Calculated properties

Crystal & Space group & System & experiment & Functional & Remark & Result \\
\hline
cubic Ag$_{3}$Mg$_{5}$ & Im$\bar{3}$m, #229 & - & - & DFT-r2SCAN & - & B$_{0}$ 61 GPa \\
tetragonal SnSrTe$_{2}$ & P4/mmm, #123 & - & - & r2SCAN+rVV10 & - & C11 73.8 GPa; C12 40.5 GPa; C13 9.0 GPa; C33 105 GPa; C44 11.5 GPa; C66 49.7 GPa \\
Mn2CoPd & Fm-3m & - & - & DFT-r2SCAN & - & modulus of rigidity (G) 74 GPa; Young's modulus (Y) 192 GPa \\
cubic Fe$_{4}$WZr & F$\bar{4}$3m, #216 & - & - & DFT-r2SCAN & - & ΔH$_{f}$ 0.05 eV/atom \\
triclinic Mg$_{2}$Nb$_{2}$O$_{8}$Ta & P$\bar{1}$, #2 & - & - & DFT-r2SCAN & - & Ta-site V$_{zz}$ -16.8 ×10²¹ V/m²; Ta quadrupolar asymmetry parameter η$_{Q}$ 0.12; absolute value of eQV_zz/h at the tantalum nucleus 1288 MHz; maximum tantalum nuclear quadrupole resonance (NQR) frequency 276 MHz \\
alpha-PbO2-type F$_{2}$Mn & - & - & F2Mn (P42/mnm): formation enthalpy -794.96 kJ/mol (298 K) & DFT-HSE06 & - & ΔH$_{f}$ -2.92 eV/atom \\
orthorhombic MgPt$_{5}$Sc$_{6}$ & Immm, #71 & - & - & DFT-r2SCAN & - & Mg-site V$_{zz}$ -0.46 ×10²¹ V/m²; Mg quadrupolar asymmetry parameter η$_{Q}$ 0.43; absolute value of eQV_zz/h at the magnesium nucleus 2.23 MHz; maximum magnesium nuclear quadrupole resonance (NQR) frequency 0.648 MHz \\
hexagonal In$_{3}$Y$_{8}$Zn & P6$_{3}$mc, #186 & - & - & DFT-r2SCAN & - & density of states at the Fermi energy 0.58 per eV per atom \\
tetragonal F$_{4}$FeRb & P4/mbm, #127 & - & - & r2SCAN+U & - & effective hole mass parallel to the ab plane 5.2 m_e; effective mass of holes in the c direction 6.5 m_e \\
monoclinic MoNiRu & P2$_{1}$/m, #11 & - & - & DFT-r2SCAN & - & density of states at the Fermi energy 0.77 per eV per atom \\
Ga2Al2As3Sb & Cmm2 & - & - & DFT (LDA) & - & atomic volume 23.7 A^3/atom \\
BSeF & P21/m & - & - & r2SCAN+rVV10 shifted to the HSE06 gap & - & n$_{∞}$ 2.04; clamped-ion dielectric permittivity ε(∞) 4.17; index of refraction n for 589 nm light 2.11; long-wavelength birefringence 0.434; 589 nm birefringence 0.504; V$_{d}$ 22 \\
monoclinic Cs$_{2}$GeSe$_{3}$ & C2/m, #12 & - & - & DFT-HSE06 & - & calculated minimum vertical gap between the valence and conduction bands 2.79 eV; calculated band gap with SOC 2.66 eV \\
MoPt2Ge3 & Pmc21 & - & - & DFT-r2SCAN & - & ΔH$_{f}$ -0.38 eV/atom \\
hexagonal Fe$_{3}$MnZr$_{2}$ & P6$_{3}$/mmc, #194 & - & - & DFT-r2SCAN & - & mean net atomic charge of Zr from Bader analysis 1.28 e; mean net atomic charge of Mn from Bader analysis -0.41 e; mean net atomic charge of Fe from Bader analysis -0.71 e \\
ZnGeAs$_{0.214}$P$_{1.786}$ & I$\bar{4}$2d, #122 & random alloy & - & DFT-r2SCAN & - & mixing energy 2.3 meV/atom; mixing enthalpy interaction parameter 0.048 eV per shared site; mass density 4.31 g/cm3; volume in excess of the Vegard's law prediction 0.0 % \\
monoclinic Br$_{2}$Cl$_{4}$Cs$_{2}$Ti & C2/m, #12 & - & - & vdW-DF2 & doubtful & harmonic average of the effective mass of holes over crystal directions 2.759 m_e \\
rhombohedral AuCs$_{8}$In$_{6}$Tl$_{5}$ & R$\bar{3}$c, #167 & - & - & r2SCAN+rVV10 & - & ΔH$_{f}$ -0.26 eV/atom \\
P42/mnm TiO2(101) on P42/mnm CoF2(101) & - & - & - & r2SCAN+rVV10 with HSE06 band edges & - & valence-band offset (TiO$_{2}$ minus CoF$_{2}$) -0.58 eV; conduction-band offset (TiO$_{2}$ minus CoF$_{2}$) -2.17 eV \\
trigonal CsF$_{6}$GaHg & P312, #149 & - & - & PET-MAD-S 1.6 (machine-learned potential) & - & ΔH$_{f}$ -2.55 eV/atom \\
amorphous SrTiO$_{3}$ & - & H incorporated on the O site (H$_{O}$), mean over sites & - & DFT-HSE06 & this method failed its lab check; a learned potential made the glass & trap level E$_{t}$ − E$_{v}$ (+1/0) 3.92 eV; trap depth E$_{c}$ − E$_{t}$ (+1/0) 0.89 eV \\
monoclinic C$_{3}$Nb$_{5}$TaTe$_{6}$ & Cm, #8 & on the lattice of TaNb5C3Se6 & - & r2SCAN+D3(BJ) & doubtful: a control may not isolate what it is meant to, or may not be quite as described & isotropic shear modulus μ (Hill approximation) 78.26 GPa; VRH-averaged elastic modulus E 201.5 GPa \\
Si→As substitution at the TiN(111)∥4H-SiC(0001) interface & - & 3.05×10¹⁴ per cm² & - & DFT-HSE06 & carriers limit the shift; a lone dopant may differ; an idealized interface; the same calculation in r2SCAN failed its lab check on Si and Ge & change in n-type Schottky barrier height (doped − undoped) -1.40 eV \\
orthorhombic B$_{4}$OsTb & Pbam, #55 & - & - & DFT-r2SCAN & - & C44 175 GPa; C55 188 GPa; C66 229 GPa \\